Computed values

Ti4N in Cmmm by r2SCAN+rVV10 => volume of the conventional unit cell 144.8 Å³, number of atoms in the cell 10
H2MnO2 in C2/m by rev-vdW-DF2 => conventional cell volume (10 atoms) 87.79 Å³
AlErB2O6 in R-3 by DFT (PBEsol) => unit-cell volume (hexagonal axes) 289.7 Å³, number of formula units Z 3
Hg9As4O16 in R3c by r2SCAN meta-GGA => cell volume V (hexagonal axes, 174 atoms) 2659 Å³
BaYZn4 in Immm by MACE-MPA-0 (machine-learned potential) (remark: doubtful: it relaxed to a cell whose proportions differ from the given one's by over 8%) => unit-cell volume 291.0 Å³, number of formula units Z 2
Hg2AsCl in P3m1 by PBE+D3(BJ) => cell volume V (Z = 1) 123.3 Å³
Be2Si5N8 in Pmn21 by r2SCAN meta-GGA => volume of the conventional unit cell 275.1 Å³, number of formula units Z 2
full-Heusler SnNi2Hf in Fm-3m by PET-OMat-S (machine-learned potential) => unit-cell volume (Z = 4) 245.9 Å³
pyrochlore FeF3 by r2SCAN+U => volume of the conventional unit cell 1113 Å³, number of atoms in the cell 64
Ti5Ir4Al in P4/mmm by DFT-LDA => unit cell volume 145.1 Å³, number of atoms in the cell 10, volume per atom 14.51 Å³
Al4Cu2WNb2 in Cm by SevenNet-l3i5 (machine-learned potential) => conventional cell volume 276.8 Å³, number of formula units Z 2, volume per atom 15.38 Å³
Ni5AuSn2 in Amm2 by MACE-MPA-0 (machine-learned potential) => cell volume V (Z = 2) 223.1 Å³
HgCdSSe in P3m1 by DFT (PBEsol) => unit cell volume 213.8 Å³, number of formula units Z 2
Ni4GeSi in P-6m2 by r2SCAN+rVV10 => unit cell volume 65.91 Å³, number of formula units Z 1
NiPdPt in P63mc by DFT (PBE) => volume of the conventional unit cell (Z = 2) 85.50 Å³
Hf4MgN5 in I4/m by r2SCAN meta-GGA => volume of the unit cell (Z = 2) 224.8 Å³, volume per atom 11.24 Å³
CaLiAs in Pnma by HSE06 hybrid DFT => unit cell volume 246.1 Å³, number of formula units Z 4
HfNa2F6 in P-31m by PET-MAD-S 1.6 (machine-learned potential) => unit cell volume (9 atoms) 122.8 Å³
Ta7Zr in P4/mmm by EAM (force field) => cell volume (Z = 1) 148.2 Å³
Sc4Te3Se in Cmmm by r2SCAN meta-GGA => unit-cell volume 389.4 Å³, number of formula units Z 2
Hg2NbTi3C2 in P3m1 by r2SCAN meta-GGA => unit cell volume (Z = 1) 119.8 Å³, volume per atom 14.97 Å³
Ga2NiLa in Cmcm by DFT (PBEsol) => volume of the unit cell 299.0 Å³, number of atoms in the cell 16, volume per atom 18.69 Å³
HfZr4N5 in I4/m by r2SCAN meta-GGA => volume of the unit cell 239.4 Å³, number of formula units Z 2
Pb6Te3SeS2 in Pmmm by r2SCAN meta-GGA => cell volume 375.4 Å³, number of atoms in the cell 12
NiLu4 in Pbcm by DFT (PBE) => conventional cell volume (20 atoms) 506.6 Å³, volume per atom 25.33 Å³
Cu2SrAs2 in I4/mmm by r2SCAN meta-GGA => volume of the conventional unit cell (Z = 2) 189.6 Å³
NiKPS4 in I4/mcm by r2SCAN meta-GGA => conventional cell volume 735.0 Å³, number of formula units Z 4
Ga4Ti9Hf3N2 in Fmmm by r2SCAN meta-GGA => unit cell volume 1128 Å³, number of formula units Z 4
Ga3AlSb4 in Fmm2 by SevenNet-l3i5 (machine-learned potential) => unit cell volume (32 atoms) 950.2 Å³
NiF3 in C2/c by r2SCAN+U => volume of the conventional unit cell 342.1 Å³, number of formula units Z 8
ZnPb3S3Se in R3m by DFT (PBEsol) => unit cell volume (hexagonal axes, Z = 3) 566.4 Å³, volume per atom 23.60 Å³
Cd2Zn3O5 in Imm2 by DFT (PBEsol) => cell volume 267.9 Å³, number of formula units Z 2